First-principles data

## Fe5W3 [Im-3m]
PET-OMat-S (machine-learned potential) results
unit cell volume (16 atoms): 208.7 Å³

## AlB2-type BaGa2
SOGGA11 results
unit cell volume (Z = 1): 93.27 Å³
volume per atom: 31.09 Å³

## MnIrBr6 [P-31m, No. 162]
r2SCAN+U+rVV10 results
unit cell volume (Z = 1): 223.0 Å³

## GdCo2Ge2 [I4/mmm, No. 139]
PET-OMat-S (machine-learned potential) results
remark: not the ground state
unit cell volume (Z = 2): 161.7 Å³

## K3MoAsF5 [C2/m]
r2SCAN+U results
unit cell volume (40 atoms): 800.4 Å³

## AuAg [Pmmn, No. 59]
DFT-LDA results
unit cell volume: 66.19 Å³
number of atoms in the cell: 4

## MgCdZn2S4 [P3m1, No. 156]
GGA-PBEsol results
unit cell volume: 171.2 Å³
number of formula units Z: 1

## TiNbN2 [I41/amd, No. 141]
GGA-PBEsol results
unit cell volume: 158.9 Å³
number of formula units Z: 4
volume per atom: 9.931 Å³

## Ga2AlAs3 [C222]
GGA-PBE results
unit cell volume: 568.4 Å³
number of atoms in the cell: 24
volume per atom: 23.68 Å³

## Zr6NO [R-3, No. 148]
r²SCAN results
unit cell volume (hexagonal axes, Z = 3): 435.1 Å³

## Ba4SiGeO8 [Pmn21, No. 31]
MS1 results
unit cell volume (28 atoms): 468.5 Å³

## La2Ag3Si [Pmm2, No. 25]
SevenNet-l3i5 (machine-learned potential) results
unit cell volume (6 atoms): 146.7 Å³

## hexagonal lanthanum oxide
GGA-PBE results
unit cell volume (5 atoms): 84.24 Å³
volume per atom: 16.85 Å³

## Na5In2Ga3O10 [I-4, No. 82]
r2SCAN+rVV10 results
unit cell volume: 1081 Å³
number of formula units Z: 4

## Nb6Fe16Si7 [Fm-3m, No. 225]
GGA-PBE results
unit cell volume (Z = 4): 1414 Å³

## Pb11Bi [Pmm2, No. 25]
GGA-PBEsol results
unit cell volume: 357.5 Å³
number of atoms in the cell: 12

## NaMoAl2F6 [Fm-3m, No. 225]
HSE results
unit cell volume (40 atoms): 627.9 Å³
volume per atom: 15.70 Å³

## BaMgP2Se6 [P312, No. 149]
PBE+D3 results
unit cell volume: 286.7 Å³
number of atoms in the cell: 10
volume per atom: 28.67 Å³

## IrSbS [Pca21]
SevenNet-l3i5 (machine-learned potential) results
unit cell volume (Z = 4): 227.9 Å³

## CdMgS2 [P4/mmm, No. 123]
r²SCAN results
unit cell volume: 76.58 Å³
number of formula units Z: 1

## RuNiGe2 [P4/mmm]
r²SCAN results
unit cell volume: 52.42 Å³
number of atoms in the cell: 4

## ScAgCd2 [Fm-3m, No. 225]
GGA-PBEsol results
unit cell volume (Z = 4): 306.0 Å³

## Cd4Zn2S3Te3 [Cm, No. 8]
GGA-PBEsol results
unit cell volume (24 atoms): 648.9 Å³

## La2TiFeS6 [Fm-3m, No. 225]
GGA-PBEsol results
unit cell volume: 749.6 Å³
number of atoms in the cell: 40

## Ni2Al3In3 [P2/m, No. 10]
vdW-DF-cx results
unit cell volume: 141.6 Å³
number of formula units Z: 1

## W3Mo [P4/mmm, No. 123]
EAM (force field) results
unit cell volume: 63.54 Å³
number of formula units Z: 1

## Ag2CdGeTe3Se [Cm, No. 8]
MACE-MPA-0 (machine-learned potential) results
unit cell volume (16 atoms): 510.0 Å³

## Zr6CN3 [R3, No. 146]
r²SCAN results
unit cell volume (hexagonal axes): 441.5 Å³
number of formula units Z: 3

## Ca3La2Zn5Se4 [R-3m, No. 166]
r²SCAN results
unit cell volume (hexagonal axes, Z = 3): 982.0 Å³

## CuPt-ordered In2AsSb
PET-OMat-S (machine-learned potential) results
unit cell volume (hexagonal axes): 397.0 Å³
number of formula units Z: 3
volume per atom: 33.08 Å³

## ZnFeInO4 [Cm, No. 8]
r2SCAN+U results
unit cell volume: 498.5 Å³
number of atoms in the cell: 42

## Sc2GeSe [P3m1, No. 156]
GGA-PBEsol results
unit cell volume: 161.6 Å³
number of atoms in the cell: 8